Calculated properties

Within GGA-PBEsol, PuRu2Si2 in Fmmm (+2.4% (001) biaxial strain) (remark: not the ground state) is found to have a longest distance from Pu to its first shell of neighbours of 3.220 Å and a strain normal to the (001) plane of -2.005 %.